{"formula": "NaMgAs(101) deposited on cesium germanium iodide (11-20), coincidence cell 2", "xc": "r²SCAN+rVV10", "work of separation [J/m²]": 0.188, "shortest distance across [Å]": 2.90, "interface dipole [eV]": -0.327}
{"formula": "Ag₃Sn(100) deposited on aluminum nitride (10-10)", "xc": "r²SCAN+rVV10", "remark": "this method failed a lab check: work of separation", "work of separation [J/m²]": 1.58}
{"formula": "thorium dioxide (111) deposited on Ba₂ZnN₂(101)", "xc": "r²SCAN+rVV10", "work of separation [J/m²]": 0.415, "shortest distance across [Å]": 2.83, "interface dipole [eV]": 0.507}
{"formula": "LuRh₂(110) deposited on calcium pyroniobate (110)", "xc": "r²SCAN+rVV10", "remark": "this method failed a lab check: work of separation", "work of separation [J/m²]": 1.69}